Computed values

ZrP2S6 (space group P42/m, no. 84), n-type carriers
functional: HSE06 + spin-orbit coupling
Seebeck coefficient at 900 K (doping 1e+18 per cm³): -638 μV/K
Seebeck coefficient at 900 K (doping 1e+19 per cm³): -441 μV/K
Seebeck coefficient at 900 K (doping 1e+20 per cm³): -252 μV/K
Seebeck coefficient at 900 K (doping 1e+21 per cm³): -106 μV/K

scheelite-type lutetium orthovanadate, n-type carriers
functional: HSE06 + spin-orbit coupling
Seebeck coefficient at 900 K (doping 1e+18 per cm³): -790 μV/K
Seebeck coefficient at 900 K (doping 1e+19 per cm³): -592 μV/K
Seebeck coefficient at 900 K (doping 1e+20 per cm³): -395 μV/K
Seebeck coefficient at 900 K (doping 1e+21 per cm³): -210 μV/K

Sr2ScAlS5 (space group Cmc21, no. 36), hole-type charge carriers
functional: HSE06 + spin-orbit coupling
Seebeck coefficient at 900 K (doping 1e+18 per cm³): 749 μV/K
Seebeck coefficient at 900 K (doping 1e+19 per cm³): 551 μV/K
Seebeck coefficient at 900 K (doping 1e+20 per cm³): 356 μV/K
Seebeck coefficient at 900 K (doping 1e+21 per cm³): 178 μV/K

magnesium aluminate spinel, n-type carriers
functional: HSE06 + spin-orbit coupling
Seebeck coefficient at 900 K (doping 1e+18 per cm³): -515 μV/K
Seebeck coefficient at 900 K (doping 1e+19 per cm³): -319 μV/K
Seebeck coefficient at 900 K (doping 1e+20 per cm³): -140 μV/K

cotunnite-type thorium disulfide, hole-type charge carriers
functional: r2SCAN + spin-orbit coupling
Seebeck coefficient at 900 K (doping 1e+18 per cm³): 700 μV/K
Seebeck coefficient at 900 K (doping 1e+19 per cm³): 504 μV/K
Seebeck coefficient at 900 K (doping 1e+20 per cm³): 314 μV/K
Seebeck coefficient at 900 K (doping 1e+21 per cm³): 148 μV/K

terbium phosphide (space group Fm-3m, no. 225), n-type carriers
functional: HSE06 hybrid DFT
Seebeck coefficient at 900 K (doping 1e+18 per cm³): -13 μV/K
Seebeck coefficient at 900 K (doping 1e+19 per cm³): -13 μV/K
Seebeck coefficient at 900 K (doping 1e+20 per cm³): -18 μV/K
Seebeck coefficient at 900 K (doping 1e+21 per cm³): -42 μV/K

Ba3SrSb2O9 (space group P-1, no. 2), hole-type charge carriers
functional: r2SCAN + spin-orbit coupling
remark: The holes are so heavy that they may hop rather than move in bands, which the calculation assumes
Seebeck coefficient at 900 K (doping 1e+18 per cm³): 832 μV/K
Seebeck coefficient at 900 K (doping 1e+19 per cm³): 633 μV/K
Seebeck coefficient at 900 K (doping 1e+20 per cm³): 435 μV/K
Seebeck coefficient at 900 K (doping 1e+21 per cm³): 239 μV/K

TmCuPb (space group P63mc), electrons
functional: HSE06 hybrid DFT
Seebeck coefficient at 900 K (doping 1e+18 per cm³): -26 μV/K
Seebeck coefficient at 900 K (doping 1e+19 per cm³): -26 μV/K
Seebeck coefficient at 900 K (doping 1e+20 per cm³): -27 μV/K
Seebeck coefficient at 900 K (doping 1e+21 per cm³): -29 μV/K

ZnIn4P4S (space group R3m, no. 160), n-type carriers
functional: HSE06 + spin-orbit coupling
Seebeck coefficient at 900 K (doping 1e+18 per cm³): -370 μV/K
Seebeck coefficient at 900 K (doping 1e+19 per cm³): -186 μV/K
Seebeck coefficient at 900 K (doping 1e+20 per cm³): -70 μV/K

Ca3AsP (space group P21/c), electrons
functional: r2SCAN + spin-orbit coupling
remark: The undoped crystal's own electrons and holes change the coefficient by 10 μV/K or more up to 10¹⁸ per cm³ at 900 K, and the second set's often at heavier doping and lower temperature too. Those values hang on the gap, and on giving electrons and holes the same relaxation time. r2SCAN usually makes a gap too narrow. HSE06 gives these bands a gap of 1.48 eV
Seebeck coefficient at 900 K (doping 1e+18 per cm³): -693 μV/K
Seebeck coefficient at 900 K (doping 1e+19 per cm³): -550 μV/K
Seebeck coefficient at 900 K (doping 1e+20 per cm³): -354 μV/K
Seebeck coefficient at 900 K (doping 1e+21 per cm³): -163 μV/K

SrZn2Sb2 (space group P-3m1), holes
functional: r2SCAN + spin-orbit coupling
remark: The undoped crystal's own electrons and holes change the coefficient by 10 μV/K or more up to 10²⁰ per cm³ at 300 K, up to 10²⁰ at 600 K and up to 10²⁰ at 900 K, and the second set's often at heavier doping and lower temperature too. Those values, of which some even have their sign reversed, hang on the overlap, and on giving electrons and holes the same relaxation time. r2SCAN can close a real gap. HSE06 gives these bands a gap of 0.13 eV
Seebeck coefficient at 900 K (doping 1e+18 per cm³): -43 μV/K
Seebeck coefficient at 900 K (doping 1e+19 per cm³): -35 μV/K
Seebeck coefficient at 900 K (doping 1e+20 per cm³): 43 μV/K
Seebeck coefficient at 900 K (doping 1e+21 per cm³): 55 μV/K

Ca3LaP2N (space group Immm, no. 71), hole-type charge carriers
functional: r2SCAN + spin-orbit coupling
remark: The undoped crystal's own electrons and holes change the coefficient by 10 μV/K or more up to 10¹⁸ per cm³ at 900 K, and the second set's often at heavier doping and lower temperature too. Those values hang on the gap, and on giving electrons and holes the same relaxation time. r2SCAN usually makes a gap too narrow. HSE06 gives these bands a gap of 1.41 eV
Seebeck coefficient at 900 K (doping 1e+18 per cm³): 506 μV/K
Seebeck coefficient at 900 K (doping 1e+19 per cm³): 490 μV/K
Seebeck coefficient at 900 K (doping 1e+20 per cm³): 295 μV/K
Seebeck coefficient at 900 K (doping 1e+21 per cm³): 108 μV/K

HoN (space group Fm-3m), electrons
functional: HSE06 hybrid DFT
Seebeck coefficient at 900 K (doping 1e+18 per cm³): -504 μV/K
Seebeck coefficient at 900 K (doping 1e+19 per cm³): -374 μV/K
Seebeck coefficient at 900 K (doping 1e+20 per cm³): -188 μV/K

CaP2N4 (space group Cc, no. 9), n-type carriers
functional: r2SCAN + spin-orbit coupling
Seebeck coefficient at 900 K (doping 1e+18 per cm³): -758 μV/K
Seebeck coefficient at 900 K (doping 1e+19 per cm³): -560 μV/K
Seebeck coefficient at 900 K (doping 1e+20 per cm³): -364 μV/K
Seebeck coefficient at 900 K (doping 1e+21 per cm³): -186 μV/K

V2MoO8 (space group C2/m, no. 12), hole-type charge carriers
functional: r2SCAN + spin-orbit coupling
remark: The undoped crystal's own electrons and holes change the coefficient by 10 μV/K or more up to 10²⁰ per cm³ at 300 K, up to 10²¹ at 600 K and up to 10²¹ at 900 K, and the second set's often at heavier doping and lower temperature too. Those values, of which some even have their sign reversed, hang on the gap, and on giving electrons and holes the same relaxation time. r2SCAN usually makes a gap too narrow
Seebeck coefficient at 900 K (doping 1e+18 per cm³): -80 μV/K
Seebeck coefficient at 900 K (doping 1e+19 per cm³): -78 μV/K
Seebeck coefficient at 900 K (doping 1e+20 per cm³): -47 μV/K
Seebeck coefficient at 900 K (doping 1e+21 per cm³): 175 μV/K

2H-molybdenum disulfide (space group P63/mmc, no. 194), hole-type charge carriers
functional: HSE06 + spin-orbit coupling
Seebeck coefficient at 900 K (doping 1e+18 per cm³): 594 μV/K
Seebeck coefficient at 900 K (doping 1e+19 per cm³): 397 μV/K
Seebeck coefficient at 900 K (doping 1e+20 per cm³): 209 μV/K
Seebeck coefficient at 900 K (doping 1e+21 per cm³): 77 μV/K

GeSiS3 (space group P21/c), holes
functional: r2SCAN + spin-orbit coupling
Seebeck coefficient at 900 K (doping 1e+18 per cm³): 753 μV/K
Seebeck coefficient at 900 K (doping 1e+19 per cm³): 554 μV/K
Seebeck coefficient at 900 K (doping 1e+20 per cm³): 356 μV/K
Seebeck coefficient at 900 K (doping 1e+21 per cm³): 155 μV/K

LiCa2SiN3 (space group P21/c), electrons
functional: r2SCAN + spin-orbit coupling
Seebeck coefficient at 900 K (doping 1e+18 per cm³): -746 μV/K
Seebeck coefficient at 900 K (doping 1e+19 per cm³): -547 μV/K
Seebeck coefficient at 900 K (doping 1e+20 per cm³): -349 μV/K
Seebeck coefficient at 900 K (doping 1e+21 per cm³): -159 μV/K

Rb2LiDyBr6 (space group Fm-3m, no. 225), hole-type charge carriers
functional: HSE06 hybrid DFT
Seebeck coefficient at 900 K (doping 1e+18 per cm³): 800 μV/K
Seebeck coefficient at 900 K (doping 1e+19 per cm³): 602 μV/K
Seebeck coefficient at 900 K (doping 1e+20 per cm³): 403 μV/K
Seebeck coefficient at 900 K (doping 1e+21 per cm³): 206 μV/K

ErHCl (space group R-3m, no. 166), n-type carriers
functional: HSE06 hybrid DFT
Seebeck coefficient at 900 K (doping 1e+18 per cm³): -33 μV/K
Seebeck coefficient at 900 K (doping 1e+19 per cm³): -33 μV/K
Seebeck coefficient at 900 K (doping 1e+20 per cm³): -36 μV/K
Seebeck coefficient at 900 K (doping 1e+21 per cm³): -49 μV/K

open-framework silicon (Si24) (space group Cmcm, no. 63), n-type carriers
functional: r2SCAN + spin-orbit coupling
remark: The undoped crystal's own electrons and holes change the coefficient by 10 μV/K or more up to 10¹⁹ per cm³ at 900 K, and the second set's often at heavier doping and lower temperature too. Those values hang on the gap, and on giving electrons and holes the same relaxation time. r2SCAN usually makes a gap too narrow. HSE06 gives these bands a gap of 1.03 eV
Seebeck coefficient at 900 K (doping 1e+18 per cm³): -265 μV/K
Seebeck coefficient at 900 K (doping 1e+19 per cm³): -437 μV/K
Seebeck coefficient at 900 K (doping 1e+20 per cm³): -256 μV/K
Seebeck coefficient at 900 K (doping 1e+21 per cm³): -92 μV/K

ordered MgTe0.5S0.5 (space group R3m, no. 160), n-type carriers
functional: HSE06 + spin-orbit coupling
Seebeck coefficient at 900 K (doping 1e+18 per cm³): -462 μV/K
Seebeck coefficient at 900 K (doping 1e+19 per cm³): -269 μV/K
Seebeck coefficient at 900 K (doping 1e+20 per cm³): -108 μV/K

Al2GeO5 (space group Cmcm, no. 63), n-type carriers
functional: HSE06 + spin-orbit coupling
Seebeck coefficient at 900 K (doping 1e+18 per cm³): -536 μV/K
Seebeck coefficient at 900 K (doping 1e+19 per cm³): -339 μV/K
Seebeck coefficient at 900 K (doping 1e+20 per cm³): -158 μV/K

mercury(II) tellurite (space group P-1, no. 2), hole-type charge carriers
functional: r2SCAN + spin-orbit coupling
Seebeck coefficient at 900 K (doping 1e+18 per cm³): 757 μV/K
Seebeck coefficient at 900 K (doping 1e+19 per cm³): 559 μV/K
Seebeck coefficient at 900 K (doping 1e+20 per cm³): 362 μV/K
Seebeck coefficient at 900 K (doping 1e+21 per cm³): 176 μV/K

Bi2Ge3Se6 (space group R3m, no. 160), hole-type charge carriers
functional: r2SCAN + spin-orbit coupling
remark: The undoped crystal's own electrons and holes change the coefficient by 10 μV/K or more up to 10²⁰ per cm³ at 300 K, up to 10²¹ at 600 K and up to 10²¹ at 900 K, and the second set's often at heavier doping and lower temperature too. Those values, of which some even have their sign reversed, hang on the overlap, and on giving electrons and holes the same relaxation time. r2SCAN can close a real gap. HSE06 gives these bands no gap
Seebeck coefficient at 900 K (doping 1e+18 per cm³): -10 μV/K
Seebeck coefficient at 900 K (doping 1e+19 per cm³): -10 μV/K
Seebeck coefficient at 900 K (doping 1e+21 per cm³): 7 μV/K

AgF (space group P63/mmc), holes
functional: HSE06 + spin-orbit coupling
Seebeck coefficient at 900 K (doping 1e+18 per cm³): 857 μV/K
Seebeck coefficient at 900 K (doping 1e+19 per cm³): 675 μV/K
Seebeck coefficient at 900 K (doping 1e+20 per cm³): 477 μV/K
Seebeck coefficient at 900 K (doping 1e+21 per cm³): 280 μV/K

BaAg2GeSeS3 (space group P1), electrons
functional: r2SCAN + spin-orbit coupling
remark: The undoped crystal's own electrons and holes change the coefficient by 10 μV/K or more up to 10¹⁸ per cm³ at 900 K, and the second set's often at heavier doping and lower temperature too. Those values hang on the gap, and on giving electrons and holes the same relaxation time. r2SCAN usually makes a gap too narrow. HSE06 gives these bands a gap of 1.46 eV
Seebeck coefficient at 900 K (doping 1e+18 per cm³): -548 μV/K
Seebeck coefficient at 900 K (doping 1e+19 per cm³): -379 μV/K
Seebeck coefficient at 900 K (doping 1e+20 per cm³): -196 μV/K
Seebeck coefficient at 900 K (doping 1e+21 per cm³): -76 μV/K

Ga5As2PS3 (space group Pmm2, no. 25), n-type carriers
functional: HSE06 + spin-orbit coupling
Seebeck coefficient at 900 K (doping 1e+18 per cm³): -519 μV/K
Seebeck coefficient at 900 K (doping 1e+19 per cm³): -327 μV/K
Seebeck coefficient at 900 K (doping 1e+20 per cm³): -168 μV/K

Y2CdGe2 (space group P4/mbm, no. 127), n-type carriers
functional: r2SCAN + spin-orbit coupling
remark: The undoped crystal's own electrons and holes change the coefficient by 10 μV/K or more up to 10²¹ per cm³ at 300 K, up to 10²¹ at 600 K and up to 10²¹ at 900 K, and the second set's often at heavier doping and lower temperature too. Those values, of which some even have their sign reversed, hang on the overlap, and on giving electrons and holes the same relaxation time. r2SCAN can close a real gap. HSE06 gives these bands no gap
Seebeck coefficient at 900 K (doping 1e+18 per cm³): 6 μV/K
Seebeck coefficient at 900 K (doping 1e+19 per cm³): 6 μV/K
Seebeck coefficient at 900 K (doping 1e+20 per cm³): 6 μV/K
Seebeck coefficient at 900 K (doping 1e+21 per cm³): 7 μV/K

BaYF5 (space group C2/c, no. 15), hole-type charge carriers
functional: HSE06 + spin-orbit coupling
remark: The holes are so heavy that they may hop rather than move in bands, which the calculation assumes
Seebeck coefficient at 900 K (doping 1e+18 per cm³): 874 μV/K
Seebeck coefficient at 900 K (doping 1e+19 per cm³): 676 μV/K
Seebeck coefficient at 900 K (doping 1e+20 per cm³): 478 μV/K
Seebeck coefficient at 900 K (doping 1e+21 per cm³): 283 μV/K

Sr2PN3 (space group Cmce, no. 64), hole-type charge carriers
functional: r2SCAN + spin-orbit coupling
Seebeck coefficient at 900 K (doping 1e+18 per cm³): 718 μV/K
Seebeck coefficient at 900 K (doping 1e+19 per cm³): 520 μV/K
Seebeck coefficient at 900 K (doping 1e+20 per cm³): 325 μV/K
Seebeck coefficient at 900 K (doping 1e+21 per cm³): 148 μV/K

K2Ag4S3 (space group C2/m, no. 12), n-type carriers
functional: HSE06 + spin-orbit coupling
Seebeck coefficient at 900 K (doping 1e+18 per cm³): -454 μV/K
Seebeck coefficient at 900 K (doping 1e+19 per cm³): -320 μV/K
Seebeck coefficient at 900 K (doping 1e+20 per cm³): -145 μV/K
Seebeck coefficient at 900 K (doping 1e+21 per cm³): -29 μV/K